According to r²SCAN, harmonic, Ni2BeSi in Fm-3m has a ratio of the frequencies just above and just below the lowest phonon gap in r2SCAN (1 for a gapless spectrum) of 1.42, a zero-point energy (r2SCAN) of 51.1 meV per atom and a DFT (r2SCAN) vibrational entropy at T = 298 K of 91.6 J/(mol K).